Calculated properties

tetragonal CuF12K4Mg3 (space group I4/mmm, tetragonal); r2SCAN+U; magnetic polarization J 0.046 T
tetragonal MnGa(001) on a zinc-blende ZnTe(100) substrate; r2SCAN+rVV10; shortest distance across the interface 2.59 Å
Cs3Br2F (space group Cmcm); r2SCAN+rVV10; NN Cs–F separation 2.77 Å; NN Cs–Br separation 3.63 Å
monoclinic CCsN3O6 (space group P21/c, monoclinic); HSE06 hybrid DFT; calculated bandgap 3.62 eV